compound  space group  method  formation energy per atom including spin-orbit coupling [eV per atom]  Fermi-level DOS including spin-orbit effects [per eV per atom]
Li3CmSb2  P-3m1  r²SCAN  -0.920  0.04